Simulation summary

r2SCAN+rVV10 run on C32H26O6 [P-1] finished: hole effective mass at 8° from the a axis = 2.1 m_e, hole mass 22° off the (010) normal = 12 m_e, m*_h (11° off [011]) = 25 m_e